We ran DFT-r2SCAN on MgCrRh4Ga2 in P4/mmm and found that its energy of formation is -0.63 eV/atom.

When Mg2Sc2Pd5Pt7 in I-42m is calculated with DFT-PBEsol, the energy of formation is -0.76 eV/atom.

When Ca2SiB2O7 in P-42_1m is calculated with DFT-r2SCAN, the energy of formation is -3.08 eV/atom.

We ran r2SCAN+rVV10 on VSbP in Pmma and found that its energy of formation is -0.44 eV/atom.

When Na2Pt in Fm-3m is calculated with DFT-HSE06, the energy of formation is 0.01 eV/atom.

We ran r2SCAN+rVV10 on PbPaUS6 in P-31c and found that its energy of formation is -1.39 eV/atom.

We ran r2SCAN+U on SrCa7Mn6Ti2O22 in P1 and found that its energy of formation is -2.76 eV/atom.

When Cd4Zn2S3Se3 in P3m1 is calculated with DFT-PBEsol, the energy of formation is -0.62 eV/atom.